Compound, Space group, Case, Functional, Remark, Result
monoclinic BaBiBS4, No. 12, tin substitutional on bismuth, DD-RSH-CAM, -, (1+/1−) transition level above the valence band 1.56 eV; (1+/1−) transition level below the conduction band 1.70 eV
rhombohedral SiB3N4, No. 166, -, r²SCAN, -, magnetization M 0.00 μ_B/atom
tetragonal MgSc2Co, No. 123, -, HSE, -, magnetization M 0.27 μ_B/atom
orthorhombic MgZn3Te4, No. 38, "copper substitutional on zinc (site 2 of 2), 1 in every 12 substituted", PET-OMat-S (machine-learned potential), -, substitution energy 0.89 eV
triclinic Fe7O4(PO4)4, No. 2, -, HSE, -, theoretical band gap Eg 1.67 eV
tetragonal TlBaNpS4, No. 107, -, r2SCAN+rVV10, -, theoretical minimum direct energy gap 0.96 eV
orthorhombic SrLaAgSe2S, No. 63, lanthanum vacancy, r2SCAN+rVV10 with HSE06 band edges, further charges may be stable, N_unpaired (q = +1) 0.00; N_unpaired (q = 0) 1; N_unpaired (q = -2) 1; N_unpaired (q = -3) 0.00
orthorhombic Sr5Sn2Te2, No. 64, -, r2SCAN+rVV10, -, atomic volume 35.3 Å3/atom
orthorhombic Mg2GaSbN4, No. 31, "iron substitutional on magnesium, at the chemical potentials of the host's decomposition phases", r2SCAN with HSE06 band edges, -, formation energy E_f of the defect with charge 0 for a Fermi level at the top of the valence band 1.45 eV
trigonal NaYCdF6, No. 143, -, HSE, -, theoretical minimum direct energy gap 7.59 eV; theoretical band gap with SOC 7.45 eV
tetragonal Ti4CuZn, No. 123, -, r²SCAN, -, atomic volume 15.6 Å3/atom
tetragonal Ca2Pt7InP3, No. 119, -, r²SCAN, -, N(EF) 0.31 per eV per atom
cubic Ca2NF, No. 227, antisite nitrogen on the fluorine sublattice, r2SCAN with HSE06 band edges, further charges may be stable, (1−/2−) double acceptor level above the valence band 1.35 eV; (1−/2−) double acceptor level below the conduction band 1.65 eV
monoclinic MoO2(10-1)/tetragonal Zr9S2(101), -, -, r2SCAN+rVV10, -, separation work 3.62 J/m^2; d_min (film–substrate) 1.99 Å; work function of the film minus that of the substrate 2.76 eV
rhombohedral YIn3GaN5, No. 160, -, PET-OMAD-S (machine-learned potential), -, lowest optical phonon frequency at Γ (imaginary shown as negative) 40.52 1/cm
tetragonal KNa3Ga4Te8, No. 89, -, r2SCAN+rVV10, -, magnetization M 0.00 μ_B/atom